Simulation summary

According to HSEsol, the Zr-Ti-Cu-In compound ZrTiCuIn (P4mm) has a calculated bandgap energy of 0.00 eV.

At the r2SCAN+rVV10 with HSE06 band edges level, Fm-3m SrS(100) on Pmc21 AlGaN2(010) [wurtzite (10-10)] shows a band offset VBM(SrS) − VBM(AlGaN2) of 0.166 eV and a band offset CBM(SrS) − CBM(AlGaN2) of -0.807 eV.

According to r2SCAN+rVV10, without spin-orbit coupling, at 300 K, α-Ge3N4 has a m*_DOS,e of 0.26 mₑ and a hole density-of-states effective mass of 5.97 mₑ.

According to r2SCAN+rVV10, zirconium vanadium iodide (ZrVI6) (P-31m) has a total magnetic moment per atom of 0.38 μ_B/atom.

At the evGW0@r2SCAN level, MgCdHgZnTe4 (Pm) shows a calculated minimum direct band gap of 1.814 eV.

At the r2SCAN+U and HSE06 level, CaFe3Ti4O12 (Im-3) (remark: has imaginary modes) shows an ε_inf of 5.78, an index of refraction (n) of 2.40, a birefringence of 0.000, an optical reflectivity at photon energies below Eg of 0.170, an electronic contribution to the polarizability of 30.7 Å³ per formula unit and a highest infrared-active longitudinal optical mode frequency of 774 cm-1.

At the r2SCAN level, a-Cu–W (67 at.% Cu and 33 at.% W) (remark: a learned potential made the glass; the alloy has partly unmixed; some cells are partly ordered) shows a Kubo–Greenwood electrical resistivity at 300 K of 134 micro-ohm cm.

According to r2SCAN+rVV10, CsPH2 (Imm2) has an electron effective mass m* of 0.63 mₑ.